Computed values

| Formula | Space group | Case | Theory | Remark | Result |
|---|---|---|---|---|---|
| BaCrNiAs2 | I-4m2 | +1.2% biaxial strain in the (100) plane | PBEsol+DMFT | - | largest persistent d-electron local moment in the paramagnet 2.330 μB; largest instantaneous d-shell magnetic moment 3.009 μB |
| NbPtS3Se | Pm | - | PBEsol+DMFT | - | largest persistent d-electron local moment in the paramagnet 0.143 μB; largest instantaneous d-shell magnetic moment 1.671 μB; mass enhancement m*/m 1.069 |
| MgLa2CoO6 | R-3 | +0.8% uniaxial strain along [0001] | PBEsol+DMFT | - | largest persistent d-electron local moment in the paramagnet 0.988 μB; largest instantaneous d-shell magnetic moment 1.534 μB |
| Mo3MnSn2C2 | P3m1 | on the lattice of Mo3MnGa2C2 | PBEsol+DMFT | - | largest persistent d-electron local moment in the paramagnet 0.851 μB; largest instantaneous d-shell magnetic moment 2.086 μB; mass enhancement m*/m 1.513 |
| Fe7InN2 | Fm-3m | - | PBEsol+DMFT | - | largest persistent d-electron local moment in the paramagnet 2.812 μB; largest instantaneous d-shell magnetic moment 2.950 μB |
| Pd3NiAu2 | P4/mmm | - | PBEsol+DMFT | - | largest persistent d-electron local moment in the paramagnet 0.828 μB; largest instantaneous d-shell magnetic moment 1.050 μB |
| Co6Pt2FeNi | Amm2 | - | PBEsol+DMFT | - | largest persistent d-electron local moment in the paramagnet 2.184 μB; largest instantaneous d-shell magnetic moment 2.587 μB |
| PtNi | R-3m | -0.5% biaxial strain in the (11-20) plane | PBEsol+DMFT | - | largest persistent d-electron local moment in the paramagnet 0.507 μB; largest instantaneous d-shell magnetic moment 1.054 μB; mass enhancement m*/m 2.310 |
| NaNiTl2F6 | I4/mmm | on the lattice of NaPdTl2F6 | PBEsol+DMFT | - | largest persistent d-electron local moment in the paramagnet 1.831 μB; largest instantaneous d-shell magnetic moment 1.872 μB |
| Co3Pt2PdNi2 | Pmmm | - | PBEsol+DMFT | - | largest persistent d-electron local moment in the paramagnet 1.558 μB; largest instantaneous d-shell magnetic moment 1.883 μB; mass enhancement m*/m 3.715 |
| In2MnZr2S6 | C2/m | Pb_In, 1 in 6 | PBEsol+DMFT | not the ground state | largest persistent d-electron local moment in the paramagnet 4.720 μB; largest instantaneous d-shell magnetic moment 4.751 μB |
| L12 TiCo3 | Pm-3m | +2.4% uniaxial strain along [111], other dimensions held | PBEsol+DMFT | - | largest persistent d-electron local moment in the paramagnet 0.369 μB; largest instantaneous d-shell magnetic moment 1.616 μB; mass enhancement m*/m 1.699 |
| CoWP2 | P63/mmc | - | PBEsol+DMFT | - | largest persistent d-electron local moment in the paramagnet 0.079 μB; largest instantaneous d-shell magnetic moment 1.313 μB; mass enhancement m*/m 1.148 |
| Sc2NiAg | P4/mmm | - | PBEsol+DMFT | - | largest persistent d-electron local moment in the paramagnet 0.067 μB; largest instantaneous d-shell magnetic moment 1.028 μB; mass enhancement m*/m 1.091 |
| Hf5Ir4Co | P4/mmm | - | PBEsol+DMFT | not the ground state | largest persistent d-electron local moment in the paramagnet 0.975 μB; largest instantaneous d-shell magnetic moment 1.628 μB |
| MnFe2Ni2(0001) surface | R-3m | 4.0 Å film | PBEsol+DMFT | - | largest persistent d-electron local moment in the paramagnet 3.699 μB; largest instantaneous d-shell magnetic moment 3.817 μB |
| Co2Pd3Fe4 | C2/m | - | PBEsol+DMFT | - | largest persistent d-electron local moment in the paramagnet 2.442 μB; largest instantaneous d-shell magnetic moment 2.717 μB |
| Mn2Ge | P63/mmc | - | PBEsol+DMFT | - | largest persistent d-electron local moment in the paramagnet 2.662 μB; largest instantaneous d-shell magnetic moment 3.035 μB |
| Mn4Co3 | R-3 | Mg substituting for Mn (next to 6 Co and 2 Mn), 1 in 16 | PBEsol+DMFT | - | largest persistent d-electron local moment in the paramagnet 3.266 μB; largest instantaneous d-shell magnetic moment 3.490 μB |
| Ag2MnPbTe4 | I-42m | - | PBEsol+DMFT | - | largest persistent d-electron local moment in the paramagnet 4.209 μB; largest instantaneous d-shell magnetic moment 4.277 μB |
| W2VSnS8 | P3m1 | - | PBEsol+DMFT | - | largest persistent d-electron local moment in the paramagnet 0.666 μB; largest instantaneous d-shell magnetic moment 1.887 μB; mass enhancement m*/m 1.426 |
| Ta5Ru | Cmmm | - | PBEsol+DMFT | - | largest persistent d-electron local moment in the paramagnet 0.066 μB; largest instantaneous d-shell magnetic moment 1.514 μB; mass enhancement m*/m 1.013 |
| Fe2Pd7 | P-62m | - | PBEsol+DMFT | - | largest persistent d-electron local moment in the paramagnet 2.967 μB; largest instantaneous d-shell magnetic moment 3.070 μB |
| Pt2Ni3 | I4/mmm | on the lattice of Pt2Ag3 | PBEsol+DMFT | - | largest persistent d-electron local moment in the paramagnet 0.777 μB; largest instantaneous d-shell magnetic moment 1.082 μB |